DFT results

r2SCAN gives indium tellurate (space group P4₂/mnm) a density of 6.77 g/cc, an energy relative to competing phases of 24 meV per atom and an atomization energy per atom of 4.24 eV atom⁻¹.
r2SCAN predicts that V₅Mn₆Ga (space group Immm) has a density of 6.77 g/cc.
r2SCAN predicts that ZnSc₂S₄ (space group Imma) has a density of 3.25 g/cc, an energy relative to competing phases of 29 meV per atom and an atomization energy per atom of 4.86 eV atom⁻¹.
r2SCAN predicts that RuSiO₄ (space group I4₁md) has a density of 5.83 g/cc, an energy relative to competing phases of 134 meV per atom and an atomization energy per atom of 5.69 eV atom⁻¹.
r2SCAN gives Nb₃₂AsN₂₄ (space group P4/mmm) (NSP calculation) a density of 8.23 g/cc, an atomization energy per atom of 6.73 eV atom⁻¹ and a DOS at the Fermi level of 0.368 per eV per atom.
r2SCAN predicts that ordered Ga₀.₂₅Al₀.₇₅N (space group Pmn2₁) has a density of 4.03 g/cc, an energy relative to competing phases of 2 meV per atom and an atomization energy per atom of 5.48 eV atom⁻¹.
r2SCAN predicts that Mn₄TiN₄ (space group P4̄3m) has a density of 5.12 g/cc, an atomization energy per atom of 4.69 eV atom⁻¹ and a DOS at the Fermi level of 0.021 per eV per atom.
r2SCAN+rVV10 predicts that Ta₀.₈Ti₀.₁₃Si₀.₀₇O₂.₄ glass (remark: a learned potential made the glass) has a density of 6.74 g/cc.
r2SCAN+rVV10 predicts that ordered Mg₀.₅Hg₀.₂₅Cd₀.₂₅S (space group I4̄2m) has a density of 4.28 g/cc, an energy relative to competing phases of 43 meV per atom and an atomization energy per atom of 3.30 eV atom⁻¹.
r2SCAN gives amorphous Fe73Hf15Co12 (remark: a learned potential made the glass) a density of 9.384 g/cc, an average CN of 12.58, an average bond length d_avg of 2.663 angstrom and a formation energy E_f of 0.031 eV atom⁻¹.
r2SCAN+rVV10 gives ZnBe₂S₃ (space group I4/mmm) a density of 2.87 g/cc, an energy relative to competing phases of 261 meV per atom and an atomization energy per atom of 4.00 eV atom⁻¹.
r2SCAN predicts that Ti₄NiPt (space group P4/mmm) ((1,1) superlattice) has a density of 8.109 g/cc, a mean nearest-neighbour distance of 2.671 angstrom, an a of 3.071 angstrom, a unit-cell edge length c of 9.667 angstrom, a mean interatomic distance between nickel and its 8 nearest neighbouring atoms of 2.627 angstrom and a mean interatomic distance between platinum and its 8 nearest neighbouring atoms of 2.715 angstrom.
r2SCAN gives NaHoCd₂O₄ (space group Cmmm) a density of 7.50 g/cc and an energy relative to competing phases of 15 meV per atom.
r2SCAN+rVV10 predicts that ZrSnSiO6 (space group Cm) has a density of 5.36 g/cc, an energy relative to competing phases of 143 meV per atom and an atomization energy per atom of 6.31 eV atom⁻¹.
r2SCAN gives In2MoO6 (space group P41) a density of 6.24 g/cc, an energy relative to competing phases of 36 meV per atom and an atomization energy per atom of 4.99 eV atom⁻¹.
Experiment gives Y2Be2SiO7 (P-421m) a density of 4280 kg/m³. r2SCAN gives Y₂Be₂SiO₇ (space group P2₁) a density of 4.40 g/cc, an energy relative to competing phases of 23 meV per atom and an atomization energy per atom of 6.79 eV atom⁻¹.
r2SCAN predicts that Rh₃Zn₂Al (space group Cmmm) has a density of 9.75 g/cc, an energy relative to competing phases of 5 meV per atom, an atomization energy per atom of 4.53 eV atom⁻¹ and a DOS at the Fermi level of 0.34 per eV per atom.
r2SCAN gives Sr₄PdCu₃ (space group Pmm2) a density of 4.780 g/cc, a mean nearest-neighbour distance of 2.849 angstrom, an a of 4.395 angstrom, a b of 4.417 angstrom, a unit-cell edge length c of 11.59 angstrom and a ⟨d⟩ from the Pd site to its 2 NNs of 2.614 angstrom.
Experiment gives NaBiO3 (R-3) a density of 6.5 g/cm³ (given as relative density). r2SCAN gives ilmenite sodium bismuthate a density of 6.49 g/cc and an atomization energy per atom of 3.65 eV atom⁻¹.
r2SCAN predicts that Lu7Ni2Te2 (space group Imm2) has a density of 9.91 g/cc, an energy relative to competing phases of -8 meV per atom, an atomization energy per atom of 4.72 eV atom⁻¹ and a DOS at the Fermi level of 0.69 per eV per atom.
r2SCAN gives SrGe₂Se₃ (space group P3̄m1) a density of 5.147 g/cc, a mean nearest-neighbour distance of 2.902 angstrom, an a of 4.143 angstrom, a unit-cell edge length c of 10.20 angstrom and a ⟨d⟩ from the Se site to its 6 NNs of 2.937 angstrom.
r2SCAN gives CuIn3Si2 (space group P-1) a density of 5.86 g/cc, an energy relative to competing phases of 51 meV per atom, an atomization energy per atom of 3.39 eV atom⁻¹ and a DOS at the Fermi level of 0.24 per eV per atom.
Measurements on Ti2O3 (R-3c) find a density of 4.56 g/cm³. r2SCAN+U gives titanium(III) oxide (space group Pbcn) a density of 4.57 g/cc and an energy relative to competing phases of 18 meV per atom.
r2SCAN+rVV10 gives Cs₂CdGeTe₄ (space group C2/c) a density of 4.82 g/cc, an energy relative to competing phases of 13 meV per atom and an atomization energy per atom of 2.86 eV atom⁻¹.
PBEsol gives ordered PdTe₀.₅Se₀.₅S (space group P2₁) ((2,2) superlattice) a density of 6.176 g/cc, a mean nearest-neighbour distance of 2.333 angstrom, an a of 5.627 angstrom, a b of 7.957 angstrom, a unit-cell edge length c of 5.807 angstrom and a β angle of the conventional unit cell of 90.24 degrees.
a learned potential predicts that Sb₀.₁₅Te₀.₂₀₄S₀.₆₄₆ glass (remark: the network and its density may be an artifact of the potential) has a density of 3.802 g/cc and an atomic number density of 35.226 atoms/nm³.
r2SCAN predicts that BaPt3Al5 (space group Cmcm) has a density of 8.23 g/cc, an energy relative to competing phases of 6 meV per atom, an atomization energy per atom of 5.09 eV atom⁻¹ and a DOS at the Fermi level of 0.37 per eV per atom.
r2SCAN+rVV10 gives Al₂SnS₄ (space group P4₃2₁2) a density of 3.09 g/cc and an atomization energy per atom of 4.33 eV atom⁻¹.
r2SCAN+rVV10 predicts that Ba₂Ti₅O₉ (space group P4/mmm) has a density of 5.61 g/cc, an energy relative to competing phases of 46 meV per atom, an atomization energy per atom of 6.63 eV atom⁻¹ and a DOS at the Fermi level of 0.23 per eV per atom.
r2SCAN+rVV10 predicts that Si₀.₁₅Se₀.₈₅ glass (remark: a learned potential made the glass) has a density of 3.789 g/cc, an elastic modulus of 11.345 GPa, an average CN of 2.300, an average bond length d_avg of 2.324 angstrom and a formation energy E_f of -0.135 eV atom⁻¹.
r2SCAN gives Sc₃Ag (space group Imma) a density of 4.53 g/cc.
r2SCAN predicts that MgV₆Cu₇ (space group C2/m) has a density of 7.10 g/cc, an energy relative to competing phases of 59 meV per atom, an atomization energy per atom of 4.04 eV atom⁻¹ and a DOS at the Fermi level of 0.60 per eV per atom.